* Fe4Co3NiPt4 (#44): DFT-PBEsol unit cell volume 298.9 Å³, number of atoms in the cell 24
* Sc6NiRu2 (#69): DFT (r2SCAN) unit cell volume (36 atoms) 706.3 Å³
* SrPb2N2 (P-3m1): WC unit cell volume (5 atoms) 101.1 Å³
* zinc antimonate (#136): DFT (r2SCAN) unit cell volume 203.8 Å³, number of atoms in the cell 18, volume per atom 11.32 Å³